r2SCAN predicts that Sc$_6$Ga$_5$Al [Immm, #71] has a hyperbolic bandwidth of 0.00 eV and an interband ε$_2$ averaged over 800–2500 nm of 27.
r2SCAN+U predicts that CuMoF$_6$ [P$\bar{1}$, #2] has a 3d-projected electron count per Cu site in the occupied bands of 9.1, a centroid of the occupied Cu 3d PDOS (E$_{VBM}$ = 0) of -2.15 eV, a 4d-projected electron count per Mo site in the occupied bands of 3.4, a centroid of the occupied Mo 4d PDOS (E$_{VBM}$ = 0) of -4.07 eV, a 2p-projected electron count per F site in the occupied bands of 5.6 and a centroid of the occupied F 2p PDOS (E$_{VBM}$ = 0) of -4.66 eV.
HSE06 predicts that AgZn$_3$AuO$_5$ [Cm, #8] has a formation energy from the elements of -0.9 eV atom⁻¹.
r2SCAN gives Ca$_3$In$_2$O$_4$ [P$\bar{3}$m1, #164] a volume per atom of 16 A^3/atom.